crystal  symmetry  functional  contrast of the reflectance between polarisations at 555 nm [points]
KW3S3  P63/m, hexagonal  r2SCAN  8